Computed values

According to r2SCAN+rVV10, a neutral Si vacancy in La4SiAs2Se (P2/m) (Si-rich) has a ΔE$_{f}$ of 1.41 eV.
At the DFT-r2SCAN level, InNiC (Pm) (remark: the magnetic order is undecided) shows a maximum magnetic moment on an individual atom of 0.32 μB, a magnetization of 0.00 T, a spin polarization ratio at the Fermi energy (absolute value) of 0.00 % and a lowest energy among non-FM spin configurations, referenced to FM of -3 meV per magnetic atom.
According to r2SCAN+rVV10 with HSE06 band edges, an indium dopant on a cadmium site in SnCdAg$_{2}$Se$_{3}$S (Cm) (under the most favorable growth conditions for the defect) has a formation energy E$_{f}$ of the defect with charge +1 for a Fermi level at the top of the valence band of -0.10 eV and a formation energy E$_{f}$ of the defect with charge 0 for a Fermi level at the top of the valence band of 0.71 eV.
At the DFT-r2SCAN level, ZnNiSi (Pnma) shows a magnitude of e²qQ/h at the Zn site of 8.54 MHz, a frequency of the uppermost Zn NQR line of 2.49 MHz, an EFG tensor eigenvalue V$_{zz}$ for Si of -2.20 ×10²¹ V/m² and an asymmetry parameter of the electric field gradient at Si of 0.22.